Calculated properties

## NaSrAsO4 [Pnma]
DFT-r2SCAN results
volume: 15.7 Å³/atom

## Ba2LaTaO6 [C2/m]
DFT-HSE06 results
volume: 16.1 Å³/atom

## AgNiCoF6 [C2/c]
r2SCAN+U results
volume: 13.2 Å³/atom

## Cs2Pu2Cl7 [Cmmm]
r2SCAN+rVV10 results
volume: 33.0 Å³/atom

## Cu2MgHfO4 [Pnnm]
r2SCAN+U results
volume: 12.5 Å³/atom

## Ba3Zn3SbAs2H3 [R3]
TM results
remark: doubtful: the cell isn't fully relaxed
volume: 20.8 Å³/atom

## Mn2GaGe [I4/mmm]
DFT-r2SCAN results
volume: 14.2 Å³/atom

## GeBi2Po4 [R-3m]
r2SCAN+rVV10 results
volume: 34.1 Å³/atom

## CsRb2AlAs2 [Ibam]
r2SCAN+rVV10 results
volume: 35.1 Å³/atom

## CsSbO3 [R-3]
r2SCAN+rVV10 results
volume: 18.5 Å³/atom

## maricite-type AgMgVO4
DFT-HSE06 results
volume: 12.1 Å³/atom

## KPaPd2Sb2 [P-3m1]
r2SCAN+rVV10 results
volume: 26.1 Å³/atom

## caesium orthovanadate [P21/m]
DFT-r2SCAN results
volume: 23.2 Å³/atom

## TiCoPtAl [I-4m2]
SOGGA11 results
volume: 14.1 Å³/atom

## Y2Ni5Cu5 [Pmmm]
DFT-r2SCAN results
volume: 13.8 Å³/atom

## La3BeTiS7 [P63]
DFT-r2SCAN results
volume: 22.5 Å³/atom